Calculated properties

| crystal | symmetry | lab value | theory | remark | ΔH_f [eV per atom] |
|---|---|---|---|---|---|
| titanium tungsten nitride TiWN2 | P-6m2, #187 | - | vdW-DF3-opt1 | doubtful: it includes the strain energy of another functional's geometry | -1.06 |
| ordered Na0.5Li1.5NpSe3 | C2/m, #12 | - | r²SCAN | - | -1.53 |
| chromium bromide CrBr2 | C2/m, #12 | formation enthalpy = -302.1 kJ/mol (monoclinic, 298 K) | r2SCAN+U+rVV10 | - | -0.96 |
| Fe-Co-Pd compound FeCoPd4 | P4/mmm, #123 | - | r²SCAN | - | -0.09 |
| strontium zinc cobalt oxide Sr2ZnCoO4 | P21/c, #14 | - | r2SCAN+U | - | -2.28 |
| sodium silver protactinium chloride Na2AgPaCl8 | P2/m, #10 | - | r2SCAN+rVV10 | - | -1.87 |
| InBNAs | R3m, #160 | - | r²SCAN | - | 0.17 |
| LuSBr | Pmmn, #59 | - | HSE06 | doubtful: it includes the strain energy of another functional's geometry | -2.21 |
| calcium ytterbium ruthenium oxide Ca2YbRuO6 | P21/c, #14 | - | r²SCAN | - | -2.64 |
| La2MgPt3Sn4 | P-4m2 | - | r²SCAN | - | -0.91 |
| AgSe2O5 | C2/c | - | r2SCAN+rVV10 | - | -0.66 |
| barium iridium tin oxide BaIrSnO6 | P312, #149 | - | optB88-vdW | doubtful: it includes the strain energy of another functional's geometry | -1.73 |